According to the study of a defect in HSE06 (with r2SCAN's lattice and size correction), F replacing O (F_O) in Sn3Ba4O10 (#64) has a defect's acceptor level by HSE06, above the valence-band top of 3.45 eV, a defect's deepest level by HSE06, from the nearer band edge of 1.28 eV and a dopant donor level below the conduction-band bottom, by HSE06 of 1.28 eV.
At the r2SCAN+rVV10 level, UFeBa3S6 (#167) (calculated at 600 K) shows a lattice thermal conductivity within one 100 nm grain (a) of 0.64 W/(m K), a lattice thermal conductivity within one 100 nm grain (b) of 0.64 W/(m K) and a lattice thermal conductivity within one 100 nm grain (c) of 0.89 W/(m K).
According to r2SCAN with spin–orbit coupling, weberite-type TaY3O7 (#20) has a r2SCAN gap with the coupling of 4.02 eV.
According to TPSS, the (001) surface plane of alpha-cristobalite BeF2 (6.6-Å-thick slab) (remark: doubtful: it includes the strain energy of another functional's geometry) has a surface energy of 0.71 J/m².
According to r2SCAN, Sc3BiS6 (#11) has an electronic permittivity of 9.18, an ionic permittivity of 34.9, a refractive index of 3.03, a birefringence of 0.163, a reflectance below the gap of 0.254 and an electronic polarisability of 36.7 Å³ per formula unit.
According to r2SCAN with spin–orbit coupling, NiNa2KO2 (#139) has a magnetic anisotropy constant of 0.24 MJ/m³ and a magnetic anisotropy energy of 0.14 meV per magnetic atom.
At the TASK level, PtK2Te2 (#71) shows a calculated band gap of 1.42 eV.
At the HSE06 level, MgK2Cl3F (#71) shows a calculated least direct gap of 6.65 eV and a calculated band gap with spin-orbit coupling of 6.65 eV.